DFT results

| crystal | symmetry | method | result |
|---|---|---|---|
| antifluorite Mg2Ge | Fm-3m | r²SCAN | total spin moment 0.00 μB/formula unit |
| Li4MnRhO6 | C2 | r2SCAN+U | magnetic moment per formula unit 0.00 μB |